Calculated properties

SOGGA11 gives TiMoNiAl (F-43m) a lowest zone-centre optic mode frequency (negative when imaginary) of 172.9 cm^-1.